Computed values

When RbCsSiO3 [C2/m] is calculated with PBE0, the unit cell volume is 488.6 Å³ and the number of atoms in the cell is 24. When HfIn2Cl2Br4 [C2/m] is calculated with GGA-PBEsol, the unit cell volume (18 atoms) is 533.4 Å³.